When wurtzite zinc sulphide in P63mc is calculated with RPBE, the unit-cell volume is 83.80 Å³, the number of atoms in the cell is 4 and the volume per atom is 20.95 Å³.
When Cs3Sn2Br9 in P-3m1 is calculated with r2SCAN+rVV10, the unit-cell volume (28 atoms) is 1004 Å³.
We ran HISS on Zr2Al in I4/mcm and found that its unit-cell volume is 252.8 Å³ and its number of atoms in the cell is 12.
We ran r2SCAN+rVV10 on HfAl2Mn3 in P4/mmm and found that its unit-cell volume (Z = 1) is 91.23 Å³ and its volume per atom is 15.20 Å³.
When BiSb3SeTe5 in Cm is calculated with PBE+D3(BJ), the unit-cell volume is 622.7 Å³, the number of formula units Z is 2 and the volume per atom is 31.13 Å³.
We ran r²SCAN on EuPd2Si2 in P4/nmm and found that its unit-cell volume is 178.8 Å³, its number of formula units Z is 2 and its volume per atom is 17.88 Å³.
When PtSnTe in Pbca is calculated with r2SCAN+rVV10, the unit-cell volume (Z = 8) is 564.2 Å³ and the volume per atom is 23.51 Å³.
When Zn2STe in P3m1 is calculated with r2SCAN+SOC, the unit-cell volume is 95.84 Å³ and the number of formula units Z is 1.
We ran PBEsol on Mg3Zn3GeO8 in C2/m and found that its unit-cell volume (30 atoms) is 302.1 Å³ and its volume per atom is 10.07 Å³.
When W4Mo in C2/m is calculated with PBEsol, the unit-cell volume is 156.0 Å³ and the number of formula units Z is 2.
We ran r²SCAN on Hf4CuSi4 in C2/m and found that its unit-cell volume (Z = 2) is 293.6 Å³.
When Ba4SbTe2Cl in I4/mmm is calculated with LDA, the unit-cell volume is 625.5 Å³ and the number of atoms in the cell is 16.